First-principles data

tetragonal VFe2Rh (I4/mmm, No. 139)
functional: LDA
density of states within about 0.2 eV of the Fermi level: 1.187 states/eV per atom
mean Fermi velocity: 2.922 10⁵ m/s
spin polarisation near the Fermi level: -15.35 %
largest spin moment on one atom: 0.820 μB

hexagonal CaMg3 (P6_3/mmc, No. 194)
functional: LDA
density of states within about 0.2 eV of the Fermi level: 0.574 states/eV per atom

Mg2ScAg (I4/mmm)
functional: v2-sregTM
density of states within about 0.2 eV of the Fermi level: 0.534 states/eV per atom

tetragonal SrPtGe3(100) surface (I4mm, No. 107), 4.5 Å thin film
functional: PBEsol
remark: doubtful
density of states within about 0.2 eV of the Fermi level: 0.732 states/eV per atom

TiIr (P4/mmm), -2.4% uniaxial strain along [001]
functional: TPSS
density of states within about 0.2 eV of the Fermi level: 0.992 states/eV per atom
mean Fermi velocity: 4.129 10⁵ m/s
uniaxial stress, positive in tension: -4.654 GPa

tetragonal Ir2CuZn5 (I4/mmm, No. 139)
functional: PBEsol
remark: doubtful: the average over energy may be far from the value at the Fermi level itself, and can even change the other way
density of states within about 0.2 eV of the Fermi level: 0.374 states/eV per atom

tetragonal TaPd2Ni (P4/mmm, No. 123), -1.2% equibiaxial strain in (001)
functional: r2SCAN
density of states within about 0.2 eV of the Fermi level: 1.167 states/eV per atom
mean Fermi velocity: 2.104 10⁵ m/s
spin polarisation near the Fermi level: 50.32 %
largest spin moment on one atom: 0.334 μB
energy relative to the unstrained cell: 4.315 meV/atom
mean in-plane stress, positive in tension: -4.100 GPa

Mn2ZnC (P63/mmc), (10-10) surface, 7.3 Å film
functional: PBEsol
density of states within about 0.2 eV of the Fermi level: 0.674 states/eV per atom
largest spin moment on one atom: 2.671 μB